Computed values

When Rh₆CrV (space group No. 59) (double counting: fixed, kelvin: 600) is calculated with PBEsol+DMFT at 600 K with a fixed double counting, paramagnetic, the charge gap of the paramagnetic DMFT solution is 0.0 eV, the mass enhancement m*/m from DFT+DMFT is 1.5, the electronic specific heat coefficient γ per formula unit from dynamical mean-field theory is 23.6 mJ/(mol K²), the DMFT local moment m_loc on long timescales is 1.2 Bohr magnetons and the DMFT instantaneous local magnetic moment is 2.50 Bohr magnetons.

When ScCoTe (space group No. 62) is calculated with DFT (r2SCAN), the bulk modulus B_0 is 98 GPa.

When Si₂Sb₃AsO₁₄ (space group No. 143) is calculated with DFT (PBEsol), the electron effective mass is 0.45 m_0.

We ran DFT (PBE) on HgF₂ (space group No. 194) and found that its theoretical density is 9.59 g/cc, its energy above the lowest-energy combination of other phases is 160 meV/atom and its cohesive energy is 2.08 eV per atom. When HgF2 (Fm-3m) is measured, the cohesive energy is 2.25 eV per atom (heats of formation).

We ran DFT (r2SCAN) on Sc substituting for Hf in HfTi3Si4 (space group Pm) (1 in 4) (remark: doubtful: it includes the strain energy of another functional's geometry) and found that its substitution energy E_sub is 0.1 eV.

When Rh₂LaP₂ (space group No. 129) is calculated with r2SCAN, with faces that PET-OMat relaxed and DFT didn't, the E_f of a 5 nm particle (ML-relaxed slabs, no DFT relaxation) is -1.111 eV per atom.

When PtTiSb (space group No. 216) is calculated with DFT (r2SCAN), the energy of the lowest non-ferromagnetic order relative to the ferromagnetic state is 37 meV per magnetic atom.

We ran hybrid DFT (HSE06) on AlGaInAs₃ (1 0 0) (space group No. 44) (4.2 Å slab) and found that its calculated VBM–CBM gap is 2.2 eV.